Computed values

Task: estimate the r²SCAN+U result for CoMnO4Si (Cc).
Answer: maximum altermagnetic splitting ΔE_max 0.27 eV, average AM spin splitting 0.044 eV and energy gain of the most stable altermagnetic configuration over the lowest non-altermagnetic one 9.8 meV per magnetic atom

Task: estimate the r²SCAN result for CuF2O3W (Cc).
Answer: maximum altermagnetic splitting ΔE_max 0.16 eV, average AM spin splitting 0.022 eV and energy gain of the most stable altermagnetic configuration over the lowest non-altermagnetic one 0.1 meV per magnetic atom